First-principles data

r2SCAN+rVV10 run on trigonal RbAgThCl6 (P-31c, No. 163) finished: convex hull distance ΔE_hull = 67 meV/atom, cohesive energy = 4.09 eV/atom, theoretical density = 3.52 g/cm³, E_form (SOC) = -2.068 eV/atom